Calculated properties

Within r2SCAN+rVV10, Ba3AsOCl [P21/m] is found to have a dNN(Ba–O) of 2.47 Å, a dNN(Ba–As) of 3.18 Å and a dNN(Ba–Cl) of 3.33 Å. Within DFT (r2SCAN), ordered Zr3In0.5Ga0.5 [Pm-3] is found to have a minimum Zr–Zr interatomic distance of 2.75 Å, a dNN(Zr–Ga) of 3.11 Å and a dNN(Zr–In) of 3.12 Å. Within DFT (r2SCAN), CaMg2Cu2Si2 [R-3m] is found to have a dNN(Cu–Si) of 2.41 Å, a dNN(Mg–Cu) of 2.69 Å and a dNN(Ca–Si) of 3.18 Å. Sc2CoNi2 [Immm] was studied in DFT (r2SCAN), where its dNN(Co–Ni) equals 2.36 Å and its dNN(Sc–Ni) equals 2.67 Å.